Within AFQMC, MoSe2 (P-6m2) is found to have a cohesion energy of 4.875 eV atom⁻¹. Measurements on MoSe2 (P63/mmc) find a cohesive energy of 4.55 eV per atom (heats of formation).
NaAgNpSe3 (Cmcm) was studied in r2SCAN+rVV10, where its cohesion energy equals 4.08 eV atom⁻¹, its ρ_calc equals 6.70 g/cc and its E_form (SOC) equals -1.187 eV atom⁻¹.
Be4SiC3N8 (C2) was studied in AFQMC, where its cohesion energy equals 5.525 eV atom⁻¹.
Within AFQMC, GaAsSSe3 (#1) is found to have a cohesion energy of 3.073 eV atom⁻¹.